Simulation summary

Ca3Pd2Ag7 in R-3m by r2SCAN => maximum ρλ over the transport axes 14.7 ×10⁻¹⁶ Ω m²
Ba4PdAu2 in C2/m by r2SCAN => maximum ρλ over the transport axes 47.9 ×10⁻¹⁶ Ω m²
NiPt3Zn4 in I4/mmm by r2SCAN => maximum ρλ over the transport axes 14.2 ×10⁻¹⁶ Ω m²
IrCuAl2 in Cmme by r2SCAN => maximum ρλ over the transport axes 128 ×10⁻¹⁶ Ω m²
InGaSn4 in Immm by r2SCAN => maximum ρλ over the transport axes 9.63 ×10⁻¹⁶ Ω m²
Nb5In2 in C2/m by r2SCAN => maximum ρλ over the transport axes 24.2 ×10⁻¹⁶ Ω m²
Sr6Rh2Ag in P-31m by r2SCAN => maximum ρλ over the transport axes 40.8 ×10⁻¹⁶ Ω m²
Au2SiSb in R-3m by r2SCAN => maximum ρλ over the transport axes 10.2 ×10⁻¹⁶ Ω m²
Y2MgAl2 in P4/mbm by r2SCAN => maximum ρλ over the transport axes 18.7 ×10⁻¹⁶ Ω m²
Hf2ZrCo4Si4 in Immm by r2SCAN => maximum ρλ over the transport axes 55.1 ×10⁻¹⁶ Ω m², spin polarization of the current 22 %
TiAgAuIn in I-4m2 by r2SCAN => maximum ρλ over the transport axes 34.8 ×10⁻¹⁶ Ω m²
YNi2RuGa4 in R-3m by r2SCAN => maximum ρλ over the transport axes 44.4 ×10⁻¹⁶ Ω m²